Task: estimate the a learned potential, quasi-harmonic to first order, on a structure that the potential relaxed and DFT didn't result for V₃BN (space group Cmcm).
Answer: MLIP-predicted c-axis CTE at 300 K 6.1 ×10⁻⁶ K⁻¹

Q: What does a learned potential, quasi-harmonic to first order, on a structure that the potential relaxed and DFT didn't give for Mg₂Ir₅B₂As (space group P4/mbm)?
A: The MLIP-predicted c-axis CTE at 300 K is 16.2 ×10⁻⁶ K⁻¹.